DFT results

At the PET-OMat-S (machine-learned potential) level, CrCo$_{6}$Sn (space group P4/mmm) shows an elastic tensor component C$_{44}$ of 129.2 GPa, a VRH Poisson's ratio of 0.230, a longitudinal sound velocity v$_{l}$ (polycrystalline) of 5.639 km/s, a transverse elastic wave velocity in the polycrystal of 3.341 km/s and a Debye temperature from elastic constants of 485.7 K.
At the DFT-PBEsol level, zircon lutetium orthovanadate (+1.6% biaxial strain in the (001) plane) shows a lowest Γ-point phonon frequency excluding acoustic modes (imaginary reported as negative) of 102.3 cm⁻¹.
According to DFT-PBEsol, ordered Ga$_{0.5}$Al$_{0.5}$P (space group Pmm2) (remark: without LO-TO splitting) has a highest-frequency Γ mode without LO–TO splitting of 448 cm⁻¹.
At the r2SCAN+U level, MnPtTeO6 (space group P-31c) shows a root-mean-square displacement of manganese along the c axis at 298 K of 0.078 Å, a √⟨u_⊥c²⟩ of Mn at 298 K of 0.079 Å, a root-mean-square displacement of platinum along the c axis at 298 K of 0.065 Å, a √⟨u_⊥c²⟩ of Pt at 298 K of 0.050 Å, a root-mean-square displacement of tellurium along the c axis at 298 K of 0.066 Å and a √⟨u_⊥c²⟩ of Te at 298 K of 0.052 Å.
At the DFT (r2SCAN) level, V$_{2}$MoCo (space group P4/mmm) shows a net magnetic moment μ of 0.31 μ_B/atom.
At the r2SCAN+rVV10 level, Rb2Li2P2S6 (space group C2/m) shows an effective mass of electrons of 0.66 mₑ.
At the DFT (r2SCAN) level, CsTlCl$_{2}$ (space group Fm-3m) shows an E$_{form}$ of -1.69 eV per atom.
According to DFT (r2SCAN), Y8NiSe4S3 (space group R-3m) has a CIELAB lightness L* of 60, an a* coordinate in CIELAB color space of 11, a CIELAB yellow-blue coordinate b* of 13 and a chroma C* of 17.
According to DFT (r2SCAN), Na$_{5}$OsO$_{6}$ (space group C2/m) has a r.m.s. amplitude of vibration of oxygen parallel to the a axis at 298 K of 0.084 Å, an rms vibrational amplitude of O in the b direction at 298 K of 0.083 Å and a root-mean-square displacement of oxygen along the c axis at 298 K of 0.085 Å.
At the DFT-PBEsol level, MnNi3Ga2 (space group P-3m1) (spins up-up-down) shows a mean NN distance of 2.446 Å.
At the DFT (r2SCAN) level, Mo$_{3}$CrRh$_{4}$ (space group I4/mmm) shows a plasma energy of 4.80 eV, a root-mean-square Fermi velocity of 4.84 ×10⁵ m/s, an electrical resistivity times electron MFP of 11.7 ×10⁻¹⁶ Ω m², a min. plasma freq. of 4.36 eV, a highest plasma frequency ω$_{p}$ in any direction of 5.01 eV and an electrical resistivity times electron mean free path (ρ·λ) for transport along the best axis of 11.0 ×10⁻¹⁶ Ω m².
According to DFT (r2SCAN), ScMgZrCu (space group P4mm) has a Cu-site V$_{zz}$ of -1.83 ×10²¹ V/m², a copper electric field gradient (EFG) asymmetry parameter of 0.00, an absolute value of the nuclear quadrupole coupling constant of copper of 9.75 MHz and a highest zero-field quadrupole resonance frequency of the Cu nuclei of 4.87 MHz.
According to DFT (r2SCAN), Si$_{4}$C$_{3}$Ge (space group Pm) has a DOS within ~0.2 eV of E$_{F}$ of 0.093 states/eV per atom.
At the r2SCAN+rVV10 with dielectric-dependent hybrid r2SCAN band edges level, the F-43m InP(110)/F-43m AlAs(110) interface (remark: this method missed its lab check) shows a CBO (InP − AlAs) of -0.43 eV.
According to DFT (r2SCAN), InCrSeF$_{2}$ (space group P4/mmm) has a Bader partial charge averaged over In sites of 0.88 e, a Bader partial charge averaged over Cr sites of 1.61 e, a Bader partial charge averaged over Se sites of -0.88 e and a Bader partial charge averaged over F sites of -0.80 e.
At the DFT (r2SCAN) level, Ca$_{4}$LaAg$_{2}$ (space group P2$_{1}$/m) shows an E$_{form}$ of -0.11 eV per atom.
According to DFT (r2SCAN), Hf$_{5}$ZnBi$_{3}$ (space group P6$_{3}$/mcm) has a CIELAB lightness L* of 78, an a* coordinate in CIELAB color space of 1, a CIELAB yellow-blue coordinate b* of 8 and a chroma C* of 8.
According to DFT (r2SCAN), K$_{2}$PbRh$_{2}$O$_{6}$ (space group C2/m) has a mean atomic volume of 14.7 A^3/atom.
According to DFT (r2SCAN), BaZn$_{2}$(AsO$_{4}$)$_{2}$ (space group R-3) (at 300 K) has a heat-carrier mean free path (median) of 14 nm, a median v$_{g}$ of heat-carrying phonons of 2.4 km/s and a thermal-conductivity-weighted median phonon lifetime of 6.1 ps.
At the DFT (r2SCAN) level, YCu2Zn5 (space group Immm) shows a free-carrier plasma energy without interband screening of 6.57 eV, a minimum unscreened ħω_p over polarizations of 5.72 eV, a lowest-energy plasmon of 12.40 eV, a quasi-static Q$_{LSPR}$ (−ε$_{1}$/ε$_{2}$) at 633 nm of 1.4, an opaque-surface solar absorptance α$_{sol}$ of 25 % and a visible transmittance T$_{vis}$ at a film thickness of 10 nm of 35 %.
At the DFT-PBEsol level, Mg$_{2}$HfIr$_{2}$Au (space group P4/mmm) shows a bulk modulus B of 135 GPa.
At the DFT-PBEsol level, Pd$_{2}$CoNiGe$_{2}$ (space group P-4m2) shows a mean atomic volume of 13.2 A^3/atom.
According to DFT (r2SCAN), Rh$_{2}$PdInB (space group P4/mmm) has a C$_{abs}$/V of a small sphere in water (400–700 nm) of 17 μm²/μm³ and a C$_{abs}$/V of a small sphere in water (700–1350 nm) of 3.7 μm²/μm³.
At the hybrid DFT (HSE06) level, substitutional Sr on the Hf site next to substitutional Ta on the Hf site in ferroelectric orthorhombic hafnium oxide (remark: some electrons of Sr_Hf–Ta_Hf(-6) may be the host's own; Sr_Hf–Ta_Hf(-6) may not be converged; some electrons of Ta_Hf(-4) may be the host's own) shows a binding energy of the complex ((Sr$_{Hf}$-Ta$_{Hf}$)[-6] formed from Sr$_{Hf}$[-2] + Ta$_{Hf}$[-4], positive means attraction) of -0.93 eV.